crystal, method, remark, result, measured
orthorhombic OsAs2(101) on top of TiO2(110) [P42/mnm], r²SCAN+rVV10 with HSE06 band edges, -, valence band offset Ev(OsAs2) − Ev(TiO2) 2.71 eV; conduction band offset Ec(OsAs2) − Ec(TiO2) 0.590 eV, -
"tetragonal Si3Ge(110) [diamond structure (100)] on top of tetragonal ZnSiAs2(100), fit 2", r²SCAN+rVV10, not checked against measurements, valence band offset Ev(Si3Ge) − Ev(ZnSiAs2) -0.07 eV; conduction band offset Ec(Si3Ge) − Ec(ZnSiAs2) -0.94 eV, -
monoclinic Ga2O3(100) on top of cubic GaAs(110), r²SCAN+rVV10 with HSE06 band edges, -, valence band offset Ev(Ga2O3) − Ev(GaAs) -2.53 eV; conduction band offset Ec(Ga2O3) − Ec(GaAs) 0.333 eV, "the interface of GaAs with Ga2O3: valence band offset = 2.6 eV (GaAs's edge is the higher, MBE film, internal photoemission), conduction band offset = 0.8 eV (Ga2O3's edge is the higher, film, oxide grown by MBE, internal photoemission)"
orthorhombic ZnGeN2(010) on top of tetragonal BaO2(001), r²SCAN+rVV10 with HSE06 band edges, -, valence band offset Ev(ZnGeN2) − Ev(BaO2) 1.20 eV; conduction band offset Ec(ZnGeN2) − Ec(BaO2) 0.609 eV, -
cubic GaN(110) on top of cubic SrN2O6(110), r²SCAN+rVV10 with HSE06 band edges, -, valence band offset Ev(GaN) − Ev(SrN2O6) 2.96 eV; conduction band offset Ec(GaN) − Ec(SrN2O6) 0.180 eV, -
"tetragonal ZnSiAs2(100) on top of tetragonal AlInP2(001) [zincblende (100)], fit 4", HSE06, not checked against measurements, valence band offset Ev(ZnSiAs2) − Ev(AlInP2) 0.51 eV; conduction band offset Ec(ZnSiAs2) − Ec(AlInP2) 0.02 eV, -
trigonal HfS2(0001) on top of cubic Cs2PtCl6(111), r²SCAN+rVV10 with HSE06 band edges, -, valence band offset Ev(HfS2) − Ev(Cs2PtCl6) 0.682 eV; conduction band offset Ec(HfS2) − Ec(Cs2PtCl6) -0.626 eV, -
"rhombohedral RbLaO2(0001) on top of tetragonal SnO2(100), fit 2", r²SCAN+rVV10 with HSE06 band edges, -, valence band offset Ev(RbLaO2) − Ev(SnO2) 2.83 eV; conduction band offset Ec(RbLaO2) − Ec(SnO2) 4.73 eV, -